Simulation summary

TaRu₂Al (No. 123) / DFT-PBEsol / DOS within ~0.2 eV of EF: 0.124 states/eV per atom / G_VRH: 136.5 GPa / polycrystalline Young's modulus (Hill): 347.9 GPa / elastic stiffness coefficient c11: 415.4 GPa / elastic stiffness coefficient c12: 181.0 GPa / elastic stiffness coefficient c13: 168.4 GPa
Pd/Pd(100) at +2% strain, 390 K and 0.3 ML/s / PBE hop and exchange barriers with kinetic Monte Carlo / fraction of atoms intermixed into the seed by exchange: 0.0 %
h-iron(II,III) oxide (No. 63) / DFT (r2SCAN) / net magnetization: 0.00 Bohr magnetons per atom [experiment: Fe3O4 (spinel, Fd-3m): saturation moment per atom 0.607 μB]
Ni₄GaAs (No. 31), spin polarisation off / DFT (r2SCAN) / volume: 11.6 Å³/atom
AgAl (P-3m1) / DFT (LDA) (remark: doubtful) / DOS within ~0.2 eV of EF: 0.249 states/eV per atom
L12 PdCu₃ (No. 221), +1.6% (001) biaxial strain / DFT (r2SCAN) / ρλ figure of merit for c-axis transport: 8.071 10⁻¹⁶ Ω m² / total energy per atom referenced to zero strain: 2.755 meV/atom / ⟨σ∥⟩ (tension positive): 2.065 GPa
half-Heusler TiNiSi / PET-OMat-S (machine-learned potential) (remark: doubtful) / mean κ_lat (T = 300 K): 31.44 W/m·K / Tr(κL)/3 at 300 K with zero isotopic mass variance: 35.74 W/m·K
HfSSe (P3m1), sheet, 1 layer / PET-MAD-S 1.6+D3(BJ) (machine-learned potential) / cleavage energy: 0.34 J/m^2
SrPb₂Cl₆ (No. 189) / r2SCAN+rVV10 / E_f: -1.94 eV atom⁻¹
Pb₂AlSbO₆ (No. 160) / hybrid DFT (HSE06) / calculated smallest valence-to-conduction band separation at the same k-point: 4.00 eV / crystal density: 9.13 g/cc / energy above the lowest-energy combination of other phases: 95 meV/atom
ordered Sc₀.₅Ga₀.₅N (No. 156) / hybrid DFT (HSE06) / calculated electronic band gap: 3.61 eV
Ca₂ZnSi₃N₆ (No. 1), wavelength: 1064 / crystal optics for second-harmonic generation (PBE's bands, shifted to HSE06's gap) / Δn at 1064 nm: 0.042 / shortest wavelength generated by phase-matched frequency doubling: 574 nm
LiMg₂Cd (No. 225) / DFT (r2SCAN) / E_f: -0.18 eV atom⁻¹
CrVO3 (R-3) / r2SCAN+U / maximum local magnetic moment: 2.41 μB / saturation magnetisation μ_0M_s: 0.00 T / lowest energy among non-FM spin configurations, referenced to FM: -22 meV per magnetic atom
HfTi₂N₃ (No. 139) / DFT (r2SCAN) / calculated electronic band gap: 0.00 eV
thallium molybdate (No. 19) / r2SCAN+rVV10 / net magnetization: 0.00 Bohr magnetons per atom